{"formula": "tetragonal Co₅NiPt₂", "sg": "P4/mmm", "xc": "DFT (r2SCAN)", "cell volume [Å³]": 96.40, "number of formula units Z": 1, "volume per atom [Å³]": 12.05}
{"formula": "Ag3SiO4", "sg": "R3c", "xc": "DFT (r2SCAN)", "cell volume (hexagonal axes) [Å³]": 628.3, "number of formula units Z": 6, "volume per atom [Å³]": 13.09}
{"formula": "trigonal CoTi₂Te₅", "sg": "P3̄m1", "xc": "r²SCAN+rVV10", "cell volume (Z = 2) [Å³]": 395.5}
{"formula": "rhombohedral KInBr₃", "sg": "R3̄", "xc": "optB86b-vdW", "cell volume (hexagonal axes, 30 atoms) [Å³]": 1080}
{"formula": "cubic Ba₂PbThO₆", "sg": "Fm3̄m", "xc": "DFT (r2SCAN)", "cell volume [Å³]": 692.0, "number of formula units Z": 4, "volume per atom [Å³]": 17.30}
{"formula": "trigonal NbS₂", "sg": "P3̄m1", "xc": "DFT (LDA)", "cell volume [Å³]": 52.96, "number of atoms in the cell": 3}
{"formula": "Cs4IBr3", "sg": "Im-3m", "xc": "AM05", "cell volume [Å³]": 677.1, "number of atoms in the cell": 16, "volume per atom [Å³]": 42.32}
{"formula": "Hf3Ni2Si4", "sg": "C2/m", "xc": "hybrid DFT (HSE06)", "cell volume [Å³]": 268.7, "number of formula units Z": 2}
{"formula": "orthorhombic Na₃Sb", "sg": "Pmm2", "xc": "SevenNet-l3i5 (machine-learned potential)", "cell volume [Å³]": 113.9, "number of atoms in the cell": 4}
{"formula": "rhombohedral Al₇P₂As₃Bi₂", "sg": "R3m", "xc": "SevenNet-l3i5 (machine-learned potential)", "cell volume (hexagonal axes, 42 atoms) [Å³]": 1056}
{"formula": "tetragonal Rh₃Au₂Al₄", "sg": "I4/mmm", "xc": "DFT (r2SCAN)", "cell volume [Å³]": 257.4, "number of atoms in the cell": 18, "volume per atom [Å³]": 14.30}
{"formula": "rhombohedral In₃AlSb₂As₂", "sg": "R3m", "xc": "DFT (r2SCAN)", "cell volume (hexagonal axes) [Å³]": 726.1, "number of formula units Z": 3}
{"formula": "CaSmNiFeO6", "sg": "P21", "xc": "r²SCAN+U", "cell volume [Å³]": 217.4, "number of formula units Z": 2}
{"formula": "rhombohedral ZnSnN₂", "sg": "R3m", "xc": "PET-OMat-S+D3(BJ) (machine-learned potential)", "cell volume (hexagonal axes) [Å³]": 164.1, "number of atoms in the cell": 12}
{"formula": "tetragonal FeNi₂Zn", "sg": "I4/mmm", "xc": "DFT (r2SCAN)", "cell volume [Å³]": 91.60, "number of formula units Z": 2}
{"formula": "C16 Zr₂Fe", "xc": "DFT (r2SCAN)", "cell volume (Z = 4) [Å³]": 222.6}
{"formula": "monoclinic Sr₂MgAl₃", "sg": "Cm", "xc": "DFT-PBEsol", "cell volume (12 atoms) [Å³]": 312.6}
{"formula": "tetragonal Cd₂SnGeP₄", "sg": "I4̄", "xc": "DFT (r2SCAN)", "cell volume [Å³]": 383.5, "number of formula units Z": 2}
{"formula": "MgHfO3", "sg": "P63/mmc", "xc": "DFT (r2SCAN)", "cell volume [Å³]": 113.1, "number of atoms in the cell": 10}
{"formula": "orthorhombic KMn₄AsTe₃", "sg": "Cmcm", "xc": "r²SCAN+rVV10", "cell volume [Å³]": 1087, "number of atoms in the cell": 36, "volume per atom [Å³]": 30.19}
{"formula": "orthorhombic HfZrTi₂NbN₅", "sg": "Imm2", "xc": "PET-OMAD-S (machine-learned potential)", "cell volume [Å³]": 210.3, "number of formula units Z": 2}
{"formula": "K3CuSnSi3", "sg": "Pmn21", "xc": "DFT (r2SCAN)", "cell volume (Z = 2) [Å³]": 486.7, "volume per atom [Å³]": 30.42}
{"formula": "rhombohedral RbGeI₃", "sg": "R3m", "xc": "DFT-PBEsol", "cell volume (hexagonal axes) [Å³]": 590.3, "number of formula units Z": 3}
{"formula": "rhombohedral Hf₂FeN", "sg": "R3m", "xc": "DFT (r2SCAN)", "cell volume (hexagonal axes, Z = 3) [Å³]": 173.5, "volume per atom [Å³]": 14.46}